DFT results

At the HSE06 with spin-orbit coupling where it matters, averaged at 300 K, over all directions level, chalcopyrite BeSiAs2 shows a ⟨mh*⟩ (HSE06) of 0.38 m0.